compound, symmetry, system, theory, remark, result
Nb2CrB2, P4/mbm, "(100) face, half a plane of Cr termination above B", r²SCAN, -, vacuum work function 4.03 eV
BaGeS2, P21/c, electrons, r²SCAN + SOC, -, Seebeck coefficient at 600 K and a carrier concentration of 1e+18 cm⁻³ -655 μV/K; Seebeck coefficient at 600 K and a carrier concentration of 1e+19 cm⁻³ -457 μV/K; Seebeck coefficient at 600 K and a carrier concentration of 1e+20 cm⁻³ -266 μV/K; Seebeck coefficient at 600 K and a carrier concentration of 1e+21 cm⁻³ -110 μV/K
MgCr2O6, Amm2, -, r²SCAN+U, -, E_above_hull 84 meV/atom; ρ 2.84 g/cm3
BaPdPtBi2, P21/m, -, r²SCAN+rVV10, -, NN Pt–Bi separation 2.77 Å; NN Pd–Bi separation 2.78 Å; NN Ba–Pt separation 3.26 Å
CaUSbO2, I4mm, -, r²SCAN, -, largest on-site spin moment (sphere-integrated) 1.45 μB
amorphous 77.3SiO2–22.7La2O3 (mol%), -, -, r²SCAN+rVV10, a learned potential made the glass, electronic dielectric constant ε_el 3.02; ε_static 11.1
isoferroplatinum (FePt3), -, dilute Y dopant, r²SCAN, it replaces Fe, solution energy at the solubility limit 0.69 eV; solute misfit volume 10.6 Å³ per solute atom
LaHgPb, P63mc, -, HISS, -, atomic volume 28.9 A^3/atom
HfRh3Ge2, P63/mmc, -, r²SCAN, -, bulk elastic modulus 208 GPa
α-Ga(111)/rhombohedral B6As(01-12) interface, -, -, r²SCAN+rVV10, -, shortest interatomic distance across the interface 2.08 Å; interfacial dipole -0.436 eV
hexagonal AuSn(10-10)/rhombohedral AlF3(11-20) interface, -, -, r²SCAN+rVV10, this method failed a lab check: work of separation, W_sep 0.17 J/m^2
TaNi6Sn, P4/mmm, (110) plane strained biaxially by +2%, r²SCAN+rVV10, -, density of states within about 0.2 eV of the Fermi energy 0.579 states/eV per atom; ΔE vs. the undeformed cell 11.89 meV/atom; mean biaxial stress (tension positive) 7.540 GPa
ziesite (copper pyrovanadate), -, temperature: 300, HSE, without scattering by spins, "κ_ph at room temperature along the most thermally conductive direction, from the BTE at the HSE06 level 2.80 W/m·K; average lattice thermal conductivity without isotope scattering at room temperature from the Boltzmann transport equation using HSE06 2.05 W/m·K; κ_L along a at room temperature (HSE06, BTE) 1.49 W/m·K; lattice thermal conductivity along the b axis at room temperature from the Boltzmann transport equation with HSE06 2.27 W/m·K; c-axis lattice thermal conductivity at room temperature from the Boltzmann transport equation with HSE06 2.76 W/m·K"
Y4SiAsSe2, P2/m, -, r²SCAN, -, elastic stiffness constant C46 17.2 GPa
YBiMoO6, P-31c, -, r²SCAN, -, electron DOS mass m_de 1.9 m_e; electron effective density of states (Nc) at room temperature 6.5e+19 per cm³; energy separation to the next conduction band 0.49 eV; hole effective mass 0.56 m_e; valence band DOS mass 0.55 m_e; effective valence band density of states (300 K) 1e+19 per cm³
ZrRhIn2, Cmcm, -, r²SCAN, -, NN Zr–Rh separation 2.68 Å; NN Rh–In separation 2.76 Å